First-principles data

Task: estimate the r2SCAN meta-GGA result for AgBr2Cu (P4/mmm, tetragonal).
Answer: density 6.270 g/cm³, mean distance to the nearest neighbour 2.799 Å, mean distance from Ag to its 6 nearest neighbours 2.799 Å and mean distance from Cu to its 6 nearest neighbours 2.799 Å

Task: estimate the r2SCAN meta-GGA result for BaGeNi2P (P4/nmm, tetragonal).
Answer: density 6.14 g/cm³, energy above competing phases 50 meV/atom, cohesive energy 4.39 eV/atom and states at Fermi level 0.67 per eV per atom